- tetragonal NaAlGe (P4/nmm, #129): PBEsol conventional cell volume 126.5 Å³, number of atoms in the cell 6, volume per atom 21.08 Å³
- hexagonal CdIn2HfO6 (P-6m2, #187): r2SCAN unit cell volume 138.5 Å³, number of formula units Z 1, volume per atom 13.85 Å³
- monoclinic Zr19Te20 (Pm, #6): r2SCAN volume of the unit cell 970.3 Å³, number of atoms in the cell 39, volume per atom 24.88 Å³
- BaSrPt2Ge6 (Amm2): HSE06 unit cell volume 420.7 Å³, number of formula units Z 2
- trigonal MoIr (P-3m1, #164): PBEsol volume of the unit cell (Z = 2) 58.92 Å³, volume per atom 14.73 Å³
- orthorhombic IrNiGeSi (Pmm2, #25): PBEsol volume of the unit cell 52.37 Å³, number of formula units Z 1
- rhombohedral ScZnInO4 (R3m, #160): PBE volume of the conventional unit cell (hexagonal axes, 21 atoms) 276.1 Å³, volume per atom 13.15 Å³
- chalcopyrite MgSiAs2: LDA unit cell volume (Z = 4) 364.8 Å³
- orthorhombic ZrHfO4 (Pnc2, #30): PBEsol volume of the unit cell 146.5 Å³, number of formula units Z 2
- monoclinic ScIn2S4 (C2/m, #12): rev-vdW-DF2 unit cell volume (14 atoms) 339.1 Å³
- tetragonal ZrNbMn2 (P4/mmm, #123): SevenNet-0 (machine-learned potential) unit cell volume (Z = 1) 60.96 Å³
- orthorhombic ScNiAg3Bi3 (Pmm2, #25): r²SCAN+rVV10 unit cell volume (80 atoms) 1799 Å³
- ZB InAs: MACE-MPA-0 (machine-learned potential) unit-cell volume (8 atoms) 237.8 Å³
- rhombohedral Ti2MnB6 (R-3m, #166): HSE06 volume of the unit cell (hexagonal axes, Z = 3) 229.5 Å³
- monoclinic La4Co4Ga (C2/m, #12): r2SCAN unit cell volume (Z = 2) 398.5 Å³
- orthorhombic VHf2NbO8 (Cmm2, #35): PET-OMat-S (machine-learned potential) cell volume V 292.7 Å³, number of formula units Z 2